First-principles data

With the bands' velocities (r²SCAN, with PBEsol's spin-orbit correction), we obtain for cubic SnSc₃B (#221) a plasma frequency (r2SCAN, with any SOC correction) of 1.50 eV.